DFT results

## CsNaMoO4·2H2O (P212121)
r²SCAN results
energy above hull: 0.0 meV/atom
cohesive energy: 4.31 eV/atom
density: 3.14 g/cm³